benitoite-type BaZrSi3O9 / DFT (r2SCAN) / energy above the ground-state hull: 0.0 meV/atom / cohesive energy per atom: 6.67 eV/atom / crystal density: 3.78 g/cm³; vs experiment: density = 3.82 g/cm³ (bazirite, given as specific gravity)
MnBr2Cl2 in C2/c / r2SCAN+U+rVV10 / energy above the ground-state hull: 152 meV/atom / crystal density: 3.26 g/cm³
Ge1 I6 Sr1 Tl2 in R3, no. 146 / r2SCAN+rVV10 / energy above the ground-state hull: 71 meV/atom / cohesive energy per atom: 2.85 eV/atom / crystal density: 5.18 g/cm³ / formation energy with SOC: -0.859 eV/atom
Br1 Rh1 Te2 in C2/m, no. 12 / r2SCAN+rVV10 / energy above the ground-state hull: 32 meV/atom / cohesive energy per atom: 3.52 eV/atom / crystal density: 6.68 g/cm³ / formation energy with SOC: -0.430 eV/atom
O7 Sn2 Zn3 in Cmc2_1, no. 36 / DFT (r2SCAN) / energy above the ground-state hull: 55 meV/atom / cohesive energy per atom: 4.27 eV/atom / crystal density: 6.82 g/cm³ / formation energy with SOC: -1.694 eV/atom
Cl8 Hg1 Na3 Tl3 in R-3m, no. 166 / r2SCAN+rVV10 / energy above the ground-state hull: 43 meV/atom / cohesive energy per atom: 2.93 eV/atom / crystal density: 4.67 g/cm³ / formation energy with SOC: -1.444 eV/atom
LiNb3O8 in Cm / DFT (r2SCAN) / energy above the ground-state hull: 63 meV/atom / cohesive energy per atom: 6.43 eV/atom / crystal density: 4.30 g/cm³
Ga1 I1 in I4/mmm, no. 139 / r2SCAN+rVV10 / energy above the ground-state hull: 125 meV/atom / cohesive energy per atom: 2.49 eV/atom / crystal density: 4.74 g/cm³ / formation energy with SOC: -0.237 eV/atom
NpHCl6 in P-1 / r2SCAN+rVV10 / energy above the ground-state hull: 34 meV/atom / cohesive energy per atom: 3.41 eV/atom / crystal density: 3.59 g/cm³ / formation energy with SOC: -1.536 eV/atom
Ag1 F6 Na1 Rb1 in C2, no. 5 / DFT (r2SCAN) / energy above the ground-state hull: 30 meV/atom / cohesive energy per atom: 3.06 eV/atom / crystal density: 3.28 g/cm³
Ag1 Li1 O8 Tc2 in P-3m1, no. 164 / DFT (r2SCAN) / energy above the ground-state hull: 31 meV/atom / cohesive energy per atom: 4.79 eV/atom / crystal density: 4.13 g/cm³
O13 Si3 Sr1 Y4 in P6_3, no. 173 / DFT (r2SCAN) / energy above the ground-state hull: 0.0 meV/atom / cohesive energy per atom: 6.87 eV/atom / crystal density: 4.66 g/cm³